Computed values

r²SCAN predicts that Ca3Ni4P4 (Immm) has a real part of the dielectric function at 633 nm of 0.93 and an imaginary permittivity ε″ at 633 nm of 11.

r²SCAN predicts that In3Ga8Sn (P3m1) has a real part of the dielectric function at 633 nm of -55 and an imaginary permittivity ε″ at 633 nm of 17.

r²SCAN gives SrIr3Ge2 (P6/mmm) a real part of the dielectric function at 633 nm of -4.4 and an imaginary permittivity ε″ at 633 nm of 14.

r²SCAN gives Sc2SiSe (R-3m) a real part of the dielectric function at 633 nm of 2.7 and an imaginary permittivity ε″ at 633 nm of 13.

r²SCAN gives SrPt5Al2 (Immm) a real part of the dielectric function at 633 nm of 1.6 and an imaginary permittivity ε″ at 633 nm of 24.

r2SCAN+rVV10 predicts that Ca2Au2Sb (Immm) has a real part of the dielectric function at 633 nm of 3.4 and an imaginary permittivity ε″ at 633 nm of 18.

r²SCAN predicts that VRuRhGe (I-4m2) has a real part of the dielectric function at 633 nm of 19 and an imaginary permittivity ε″ at 633 nm of 32.

r²SCAN gives Ca2Pt4Ge3 (Cmce) a real part of the dielectric function at 633 nm of -6.4 and an imaginary permittivity ε″ at 633 nm of 15.

r²SCAN predicts that LaNiZn2Al (Imm2) has a real part of the dielectric function at 633 nm of -4.3 and an imaginary permittivity ε″ at 633 nm of 13.

r²SCAN gives Ag3Sb (Pmm2) a real part of the dielectric function at 633 nm of -7.9 and an imaginary permittivity ε″ at 633 nm of 19.

r²SCAN gives ordered SrIn0.8Ga0.2 (P4/mmm) a real part of the dielectric function at 633 nm of -9.1 and an imaginary permittivity ε″ at 633 nm of 9.3.

r²SCAN gives FrAuSn2 (Cmcm) a real part of the dielectric function at 633 nm of 7.1 and an imaginary permittivity ε″ at 633 nm of 16.